compound; space group; method; remark; result
GaSe; P-6m2; PBE; -; "volume of the conventional unit cell 230.2 Å³; number of formula units Z 4"
Al1 Li1 Na2 P2; #72; r²SCAN+rVV10; -; volume of the unit cell (24 atoms) 451.9 Å³
B2 YCu; -; PBE; -; volume of the conventional unit cell (Z = 1) 42.20 Å³
B1 Ga1 Zr4; #124; r²SCAN; -; "volume of the conventional unit cell 221.4 Å³; number of atoms in the cell 12"
Ni3Sn-type Mg0.75Cd0.25; -; rVV10; -; cell volume (8 atoms) 174.6 Å³
I2 La2 O8 Sb3 Y1; #107; SevenNet-l3i5 (machine-learned potential); -; "volume of the unit cell (Z = 2) 614.3 Å³; volume per atom 19.20 Å³"
Ge2 Ta1 Ti1; #123; r²SCAN; -; unit-cell volume (Z = 1) 70.40 Å³
C2 Ge1 Pb3; #156; PBE+D3(BJ); -; "cell volume 137.1 Å³; number of formula units Z 1"
S1 Se1 Ti1; #160; PBE+D3(BJ); -; "volume of the unit cell (hexagonal axes) 178.0 Å³; number of formula units Z 3"
W2CuGa; Pmmm; PET-MAD-S 1.6 (machine-learned potential); -; unit cell volume (Z = 1) 57.90 Å³
Gd3Si2O8Br; Ima2; PBE+U; -; "unit cell volume 818.2 Å³; number of atoms in the cell 56; volume per atom 14.61 Å³"
ordered Hg0.75Zn0.25Se0.5S0.25Te0.25; #8; PBEsol; -; "volume of the conventional unit cell 440.2 Å³; number of atoms in the cell 16"
rubidium silicofluoride; #225; WC; -; "conventional cell volume 604.8 Å³; number of atoms in the cell 36"
Br2 Hf1 Ni1 S2; #166; r²SCAN+rVV10; -; "cell volume V (hexagonal axes, Z = 3) 415.6 Å³; volume per atom 23.09 Å³"
Ga2 Ge1 Mg1 N4; #38; HSE06; -; "unit cell volume 185.8 Å³; number of formula units Z 2"
C54 TiSi2; Fddd; PBEsol; -; "volume of the conventional unit cell (Z = 8) 331.0 Å³; volume per atom 13.79 Å³"
Fe1 Ru1 Si1 Tc1; #216; r²SCAN; -; conventional cell volume (Z = 4) 203.5 Å³
Au1 Cu2 Zn3; #123; PET-OMAD-S (machine-learned potential); doubtful: it relaxed to a cell whose proportions differ from the given one's by over 8%; "volume of the unit cell 79.89 Å³; number of atoms in the cell 6; volume per atom 13.32 Å³"
anti-Ruddlesden-Popper Sr4P2O; -; r²SCAN+rVV10; -; "volume of the unit cell (Z = 2) 365.1 Å³; volume per atom 26.08 Å³"
Ta2 Te5; #12; r²SCAN+rVV10; -; conventional cell volume (Z = 4) 785.7 Å³
Cr1 O2 Pd1; #166; SCAN; -; "cell volume (hexagonal axes) 133.3 Å³; number of atoms in the cell 12; volume per atom 11.11 Å³"
Nb4Ru5Ni; C2/m; PET-OMat-S (machine-learned potential); -; "unit cell volume 309.0 Å³; number of formula units Z 2; volume per atom 15.45 Å³"
Br4 Cl1 Cs1 Sr2; #140; r²SCAN+rVV10; -; conventional cell volume (32 atoms) 1046 Å³
Pr2 Si1 Zn1; #123; r²SCAN; -; "unit cell volume 97.75 Å³; number of formula units Z 1"